## Ba₂Ge₃ (Cmcm)
r2SCAN results
cell volume: 601.0 Å³
number of atoms in the cell: 20
volume per atom: 30.05 Å³

## CsCl-type PtSc
PBE+D3 results
cell volume (Z = 1): 34.64 Å³
volume per atom: 17.32 Å³

## CrCs₂Mn₂Se₄ (Ibam)
r2SCAN results
cell volume: 1073 Å³
number of atoms in the cell: 36
volume per atom: 29.81 Å³

## AgInS2 (C2/m)
PBEsol results
cell volume (8 atoms): 153.3 Å³
volume per atom: 19.16 Å³

## BaCd4La (F-43m)
PET-MAD-S 1.6 (machine-learned potential) results
cell volume (24 atoms): 658.6 Å³
volume per atom: 27.44 Å³

## HfTiO4 (Pc)
PBE results
cell volume (12 atoms): 130.9 Å³

## AlAs₂AuLi₂ (Pna2₁)
HSE06 results
cell volume: 433.4 Å³
number of atoms in the cell: 24

## KFe₄HC₁₃O₁₃ (Cc)
r2SCAN+rVV10 results
cell volume: 1766 Å³
number of formula units Z: 4